Computed values

compound & symmetry & functional & result \\
\hline
Sr2MgGe2O7 & P-421m & a learned potential, harmonic, at constant volume, on a structure that the potential relaxed and DFT didn't & harmonic phonon heat capacity at 298 K calculated with a machine-learned potential 224 J/(mol K) \\
Co$_{2}$V$_{2}$O$_{7}$ & P2$_{1}$/c, #14 & harmonic phonons (r2SCAN+U, with PBEsol+U's Born charges) & ⟨ω$_{ph}$⟩ (r2SCAN+U) 391 cm⁻¹; phonon ω$_{max}$ (r2SCAN+U) 976 cm⁻¹; vibrational zero-point energy at the r2SCAN+U level 72.7 meV per atom; r2SCAN+U harmonic constant-volume heat capacity at 298 K 202 J/(mol K) \\